Calculated properties

compound, symmetry, functional, remark, result
CsHgGaTe3, C2/c, r2SCAN+rVV10, -, volume of the conventional unit cell (Z = 16) 3636 Å³
trigonal P2Pt2SrY, P-3m1, PET-OMAD-S (machine-learned potential), -, volume of the conventional unit cell 120.0 Å³; number of formula units Z 1
tetragonal As2OSr4, I4/mmm, r2SCAN+rVV10, -, volume of the conventional unit cell (14 atoms) 379.8 Å³
rhombohedral Cd2InO8Sc3, R-3m, r2SCAN+D3(BJ), -, volume of the conventional unit cell (hexagonal axes) 551.4 Å³; number of formula units Z 3; volume per atom 13.13 Å³
monoclinic Ge3SSe2SnTe, Pm, SevenNet-l3i5 (machine-learned potential), -, volume of the conventional unit cell (8 atoms) 207.5 Å³
orthorhombic CoCu2Mo2Rh3, C222, GGA-PBEsol, doubtful: it relaxed to a cell whose proportions differ from the given one's by over 8%, volume of the conventional unit cell (Z = 2) 207.5 Å³
tetragonal Ag2CdMg, P4/mmm, SevenNet-l3i5 (machine-learned potential), doubtful: it relaxed to a cell whose proportions differ from the given one's by over 8%, volume of the conventional unit cell 76.28 Å³; number of formula units Z 1
tetragonal O4SiTa, I41/amd, r2SCAN meta-GGA, -, volume of the conventional unit cell (24 atoms) 254.6 Å³
Ti4Sn, Imma, r2SCAN meta-GGA, -, volume of the conventional unit cell (Z = 4) 357.8 Å³
monoclinic C4H6N2S3, P21/c, rVV10, -, volume of the conventional unit cell 1451 Å³; number of atoms in the cell 120; volume per atom 12.09 Å³
defect chalcopyrite HgIn2Te4, I-4, r2SCAN meta-GGA, -, volume of the conventional unit cell (Z = 2) 507.6 Å³; volume per atom 36.26 Å³
tetragonal Fe2RhV, I4/mmm, MACE-MPA-0 (machine-learned potential), -, volume of the conventional unit cell (8 atoms) 101.7 Å³
trigonal Al3As2P, P3m1, GGA-PBEsol, -, volume of the conventional unit cell (6 atoms) 132.1 Å³
CrVO3F, Cmcm, PBE+U, -, volume of the conventional unit cell 516.0 Å³; number of atoms in the cell 48
hexagonal AsLaNi, P63/mmc, HSE06 hybrid DFT, -, volume of the conventional unit cell 122.1 Å³; number of atoms in the cell 6
Cu2Ga2SSe3, C2, HSE06 hybrid DFT, -, volume of the conventional unit cell (16 atoms) 340.9 Å³
HfMoS4, P-6m2, PBE+D3(BJ), -, volume of the conventional unit cell (Z = 1) 115.5 Å³
trigonal SeTe3W2, P3m1, PBE+D3(BJ), -, volume of the conventional unit cell 138.5 Å³; number of formula units Z 1
rutile HfO2, -, SCAN+rVV10, -, volume of the conventional unit cell 73.38 Å³; number of atoms in the cell 6
monoclinic In6MnZr3, Pm, PET-OMat-S (machine-learned potential), -, volume of the conventional unit cell 218.1 Å³; number of atoms in the cell 10; volume per atom 21.81 Å³
orthorhombic Al2BInSb4, Amm2, BEEF-vdW, -, volume of the conventional unit cell 463.8 Å³; number of formula units Z 2
tetragonal O6SnSr2Ti, P4/mmm, GGA-PBEsol, -, volume of the conventional unit cell (Z = 1) 126.2 Å³
monoclinic AlBGaN3, P21, r2SCAN meta-GGA, -, volume of the conventional unit cell (24 atoms) 237.8 Å³; volume per atom 9.910 Å³
tetragonal Cu2O4Sc, I41/a, HSE06 hybrid DFT, -, volume of the conventional unit cell 276.6 Å³; number of atoms in the cell 28
monoclinic Ag2LiNbS3Se, Cm, optB88-vdW, -, volume of the conventional unit cell 448.0 Å³; number of formula units Z 2
tetragonal Fe4Hf5Nb, P4/mmm, r2SCAN meta-GGA, -, volume of the conventional unit cell (Z = 1) 164.0 Å³
Li2AlBO4, Pmn21, r2SCAN meta-GGA, -, volume of the conventional unit cell 135.8 Å³; number of atoms in the cell 16; volume per atom 8.490 Å³
monoclinic MgO6Sb2, C2/m, HSE06 hybrid DFT, -, volume of the conventional unit cell (18 atoms) 221.9 Å³; volume per atom 12.33 Å³
monoclinic C4Ge3Si, Pm, r2SCAN meta-GGA, -, volume of the conventional unit cell 121.7 Å³; number of atoms in the cell 8; volume per atom 15.22 Å³
tetragonal AlIr2Zn, P4/mmm, r2SCAN meta-GGA, -, volume of the conventional unit cell 53.76 Å³; number of formula units Z 1
zinc-blende BP, F-43m, PET-OMat-S+D3(BJ) (machine-learned potential), -, volume of the conventional unit cell (8 atoms) 91.24 Å³
Ga2AsN, P-4m2, r2SCAN meta-GGA, -, volume of the conventional unit cell (4 atoms) 65.76 Å³; volume per atom 16.44 Å³